Calculated properties

We ran DFT-r2SCAN on orthorhombic Co-In compound Co5In (space group Cmmm, no. 65) and found that its ρ × λ (worst axis) is 12.3 ×10⁻¹⁶ Ω m² and its transport spin polarization Pt is 77 %.
When orthorhombic Ta-Mn-Ga compound TaMnGa (space group Imma, no. 74) is calculated with DFT-r2SCAN, the ρ × λ (worst axis) is 57.0 ×10⁻¹⁶ Ω m².
When orthorhombic Ir-Zn-Al compound Ir2Zn3Al8 (space group Cmmm, no. 65) is calculated with DFT-r2SCAN, the ρ × λ (worst axis) is 17.9 ×10⁻¹⁶ Ω m².
When tetragonal Nb-Ir-Al compound NbIrAl2 (space group P4/mmm, no. 123) is calculated with DFT-r2SCAN, the ρ × λ (worst axis) is 15.2 ×10⁻¹⁶ Ω m².
We ran DFT-r2SCAN on tetragonal Hf-Pd-Al compound HfPd12Al3 (space group P4/mmm, no. 123) and found that its ρ × λ (worst axis) is 25.1 ×10⁻¹⁶ Ω m².
When orthorhombic Ba-Ag-Au compound Ba6AgAu5 (space group Immm, no. 71) is calculated with DFT-r2SCAN, the ρ × λ (worst axis) is 13.8 ×10⁻¹⁶ Ω m².
When La3YAu4 (space group P4/mmm) is calculated with DFT-r2SCAN, the ρ × λ (worst axis) is 17.4 ×10⁻¹⁶ Ω m².
We ran DFT-r2SCAN on HfNiAl4 (space group Cmcm) and found that its ρ × λ (worst axis) is 25.4 ×10⁻¹⁶ Ω m².
We ran DFT-r2SCAN on tetragonal Rh-Pt-In compound Rh4PtIn5 (space group P4/mmm, no. 123) and found that its ρ × λ (worst axis) is 17.0 ×10⁻¹⁶ Ω m².
When rhombohedral strontium aluminum bromide Sr2Al2Br (space group R-3m, no. 166) is calculated with r2SCAN+rVV10, the ρ × λ (worst axis) is 89.5 ×10⁻¹⁶ Ω m².
When monoclinic chromium titanium selenide CrTiSe3 (space group P21/m, no. 11) is calculated with DFT-r2SCAN, the ρ × λ (worst axis) is 263 ×10⁻¹⁶ Ω m² and the transport spin polarization Pt is 100 %.
We ran DFT-r2SCAN on rhombohedral La-Co-Ru compound LaCo2Ru (space group R-3m, no. 166) and found that its ρ × λ (worst axis) is 77.1 ×10⁻¹⁶ Ω m².